Computed values

According to Boltzmann equation in the hybrid HSE06, La4 Mg1 Mo2 O12 [#2] (temperature: 300) has a mean width of the phonons, as a share of their frequency, in HSE06 at 300 K of 4.5 % and a share of the lattice thermal conductivity that is tunnelling between modes at 300 K by the Boltzmann equation in HSE06 of 31.13 %.